Calculated properties

When NaMgBO<sub>3</sub> in P2<sub>1</sub>3 (element: Na) is calculated with a learned potential, harmonic, on a structure that the potential relaxed and DFT didn't, the ω<sub>upper</sub>/ω<sub>lower</sub> of the lowest phonon gap (MLIP, 1 if none) is 1.04, the ZPE (MLIP) is 90.9 meV/atom, the vibrational entropy at 298 K from a machine-learning potential is 98.4 J/(mol K), the sodium phonon band centre from a machine-learned interatomic potential is 184 cm^-1 and the rms displacement of Na along one axis at 298 K from a machine-learned potential is 0.114 Å.
We ran a learned potential, harmonic, on a structure that the potential relaxed and DFT didn't on potarite (PdHg) and found that its ω<sub>upper</sub>/ω<sub>lower</sub> of the lowest phonon gap (MLIP, 1 if none) is 1, its ZPE (MLIP) is 20.4 meV/atom and its vibrational entropy at 298 K from a machine-learning potential is 86.0 J/(mol K).
We ran PET-MAD, harmonic (on a structure that the potential relaxed and DFT didn't) on YMo2B6 in Immm (element: Y) and found that its ω<sub>upper</sub>/ω<sub>lower</sub> of the lowest phonon gap (MLIP, 1 if none) is 1.03, its ZPE (MLIP) is 82.2 meV/atom, its vibrational entropy at 298 K from a machine-learning potential is 136.8 J/(mol K), its harmonic phonon heat capacity at 298 K calculated with a machine-learned potential is 153.0 J/(mol K), its yttrium phonon band centre from a machine-learned interatomic potential is 142 cm^-1 and its rms displacement of Y along one axis at 298 K from a machine-learned potential is 0.082 Å.
When ScZr<sub>2</sub>Ga<sub>2</sub> in P4/mbm is calculated with a learned potential, harmonic, on a structure that the potential relaxed and DFT didn't, the ω<sub>upper</sub>/ω<sub>lower</sub> of the lowest phonon gap (MLIP, 1 if none) is 1, the ZPE (MLIP) is 29.9 meV/atom and the vibrational entropy at 298 K from a machine-learning potential is 167.5 J/(mol K).
When Hf3Ge2 in P4/mbm (element: Ge) is calculated with a learned potential, harmonic, on a structure that the potential relaxed and DFT didn't, the ω<sub>upper</sub>/ω<sub>lower</sub> of the lowest phonon gap (MLIP, 1 if none) is 1.24, the ZPE (MLIP) is 28.0 meV/atom, the vibrational entropy at 298 K from a machine-learning potential is 177.0 J/(mol K), the germanium phonon band centre from a machine-learned interatomic potential is 195 cm^-1 and the rms displacement of Ge along one axis at 298 K from a machine-learned potential is 0.064 Å.
When LiYSb<sub>2</sub> in P4/nmm is calculated with PET-MAD, harmonic, on a structure that the potential relaxed and DFT didn't, the ω<sub>upper</sub>/ω<sub>lower</sub> of the lowest phonon gap (MLIP, 1 if none) is 1.5, the ZPE (MLIP) is 29.1 meV/atom and the vibrational entropy at 298 K from a machine-learning potential is 148.8 J/(mol K).
When BeZnSn<sub>2</sub>Sb<sub>4</sub> in I-4 is calculated with PET-OMAD, harmonic (on a structure that the potential relaxed and DFT didn't), the ω<sub>upper</sub>/ω<sub>lower</sub> of the lowest phonon gap (MLIP, 1 if none) is 1.05, the ZPE (MLIP) is 29.6 meV/atom, the vibrational entropy at 298 K from a machine-learning potential is 313.6 J/(mol K) and the harmonic phonon heat capacity at 298 K calculated with a machine-learned potential is 186.4 J/(mol K).
When Ba<sub>2</sub>NiMnO<sub>6</sub> in R-3m is calculated with PET-OMat, harmonic, on a structure that the potential relaxed and DFT didn't, the ω<sub>upper</sub>/ω<sub>lower</sub> of the lowest phonon gap (MLIP, 1 if none) is 1.1, the ZPE (MLIP) is 53.2 meV/atom and the vibrational entropy at 298 K from a machine-learning potential is 242 J/(mol K).
In the lab, AgGaS2 (I-42d) shows a standard entropy of 145.1 J/(mol K) (298 K, EMF). We ran a learned potential, harmonic, on a structure that the potential relaxed and DFT didn't on tetragonal AgGaS<sub>2</sub> and found that its ω<sub>upper</sub>/ω<sub>lower</sub> of the lowest phonon gap (MLIP, 1 if none) is 1.05, its ZPE (MLIP) is 37.8 meV/atom and its vibrational entropy at 298 K from a machine-learning potential is 133.6 J/(mol K).
We ran PET-MAD, harmonic (on a structure that the potential relaxed and DFT didn't) on TaW<sub>2</sub>H<sub>8</sub> in P4/mmm (element: H) and found that its ω<sub>upper</sub>/ω<sub>lower</sub> of the lowest phonon gap (MLIP, 1 if none) is 3.95, its ZPE (MLIP) is 175.7 meV/atom, its vibrational entropy at 298 K from a machine-learning potential is 116 J/(mol K), its harmonic phonon heat capacity at 298 K calculated with a machine-learned potential is 92 J/(mol K), its hydrogen phonon band centre from a machine-learned interatomic potential is 1245 cm^-1 and its rms displacement of H along one axis at 298 K from a machine-learned potential is 0.126 Å.
We ran PET-MAD, harmonic, on a structure that the potential relaxed and DFT didn't on KNa<sub>2</sub>PO<sub>4</sub> in I-42m (element: Na) and found that its ω<sub>upper</sub>/ω<sub>lower</sub> of the lowest phonon gap (MLIP, 1 if none) is 1.17, its ZPE (MLIP) is 69.9 meV/atom, its vibrational entropy at 298 K from a machine-learning potential is 184.0 J/(mol K), its sodium phonon band centre from a machine-learned interatomic potential is 215 cm^-1 and its average Na force constant (MLIP) is 73 N/m.
We ran PET-OMat, harmonic (on a structure that the potential relaxed and DFT didn't) on KCr<sub>2</sub>F<sub>6</sub> in P-1 and found that its ω<sub>upper</sub>/ω<sub>lower</sub> of the lowest phonon gap (MLIP, 1 if none) is 1, its ZPE (MLIP) is 48.1 meV/atom, its vibrational entropy at 298 K from a machine-learning potential is 245.7 J/(mol K) and its harmonic phonon heat capacity at 298 K calculated with a machine-learned potential is 191.7 J/(mol K).
We ran PET-MAD, harmonic, on a structure that the potential relaxed and DFT didn't on BaRu<sub>4</sub>Sn<sub>2</sub> in I4/mcm (element: Sn) and found that its ω<sub>upper</sub>/ω<sub>lower</sub> of the lowest phonon gap (MLIP, 1 if none) is 1, its ZPE (MLIP) is 24.5 meV/atom, its vibrational entropy at 298 K from a machine-learning potential is 273.0 J/(mol K), its tin phonon band centre from a machine-learned interatomic potential is 123 cm^-1, its average Sn force constant (MLIP) is 125 N/m and its rms displacement of Sn along one axis at 0 K from a machine-learned potential is 0.0378 Å.
We ran a learned potential, harmonic, on a structure that the potential relaxed and DFT didn't on ordered AgIn<sub>0.5</sub>Ga<sub>0.5</sub>S<sub>2</sub> in I-4 (element: Ag) and found that its ω<sub>upper</sub>/ω<sub>lower</sub> of the lowest phonon gap (MLIP, 1 if none) is 1.14, its ZPE (MLIP) is 35.6 meV/atom, its vibrational entropy at 298 K from a machine-learning potential is 140.8 J/(mol K), its silver phonon band centre from a machine-learned interatomic potential is 71 cm^-1 and its rms displacement of Ag along one axis at 298 K from a machine-learned potential is 0.175 Å.
We ran a learned potential, harmonic, on a structure that the potential relaxed and DFT didn't on hexagonal ZrRuAs and found that its ω<sub>upper</sub>/ω<sub>lower</sub> of the lowest phonon gap (MLIP, 1 if none) is 1, its ZPE (MLIP) is 33.4 meV/atom and its vibrational entropy at 298 K from a machine-learning potential is 94.2 J/(mol K).
When K<sub>2</sub>Li<sub>3</sub>InTe<sub>4</sub> in P4<sub>2</sub>/nnm (element: K) is calculated with a learned potential, harmonic, on a structure that the potential relaxed and DFT didn't, the ω<sub>upper</sub>/ω<sub>lower</sub> of the lowest phonon gap (MLIP, 1 if none) is 1.18, the ZPE (MLIP) is 28.1 meV/atom, the vibrational entropy at 298 K from a machine-learning potential is 403 J/(mol K) and the potassium phonon band centre from a machine-learned interatomic potential is 77 cm^-1.